DFT results

PBEsol run on CuAlSnSe4 (space group I-4) finished: calculated min. direct gap = 0.450 eV